Computed values

r²SCAN+U run on orthorhombic BaCoCm2O5 (Immm, No. 71) finished: net magnetic moment = 0.00 μB per formula unit
DFT-r2SCAN run on Cm(SO4)Cl (P21/c) finished: net magnetic moment = 0.00 μB per formula unit
DFT-r2SCAN run on rhombohedral Y3CmZr4O14 (R-3m, No. 166) finished: net magnetic moment = 7 μB per formula unit, saturation magnetization = 0.28 T